{"formula": "TiFeRuGa", "sg": "I-4m2", "xc": "r2SCAN", "occupation n_4s per Ga atom": 1.2, "EF-referenced center of mass of the occupied Ga 4s partial DOS [eV]": -7.48, "occupation n_4p per Ga atom": 2.5, "EF-referenced center of mass of the occupied Ga 4p partial DOS [eV]": -3.48}
{"formula": "La2Fe5Co12", "sg": "R-3m", "xc": "r2SCAN", "occupation n_3d per Co atom": 7.7, "EF-referenced center of mass of the occupied Co 3d partial DOS [eV]": -2.66}
{"formula": "Mg2RhAu6", "sg": "C2/m", "xc": "r2SCAN", "occupation n_4d per Rh atom": 8.7, "EF-referenced center of mass of the occupied Rh 4d partial DOS [eV]": -1.68, "occupation n_5d per Au atom": 9.8, "EF-referenced center of mass of the occupied Au 5d partial DOS [eV]": -4.56}
{"formula": "Sr2ZnGa4Al3", "sg": "P-4m2", "xc": "r2SCAN", "occupation n_3p per Al atom": 2.3, "EF-referenced center of mass of the occupied Al 3p partial DOS [eV]": -3.40}